Calculated properties

Compound	Symmetry	Method	Phonon entropy S_ph(50 K) [J/(mol K)]	Phonon entropy S_ph(100 K) [J/(mol K)]	Phonon entropy S_ph(200 K) [J/(mol K)]	Phonon entropy S_ph(298 K) [J/(mol K)]	Phonon entropy S_ph(600 K) [J/(mol K)]	Phonon entropy S_ph(1000 K) [J/(mol K)]
ordered Ge₀.₅Si₀.₅	P3̄m1	r2SCAN meta-GGA	1.9	6.8	16.8	24.8	40.8	53.3
BaZrN₂	P4/nmm	r2SCAN meta-GGA	11.6	34.0	73.2	103.6	166.0	215.2
Y₃Mg₂VS₈	R3̄m	r2SCAN meta-GGA	32	112	276	396	627	804
Ca₆GaN₅	P6₃/mcm	r2SCAN meta-GGA	16	66	181	274	462	611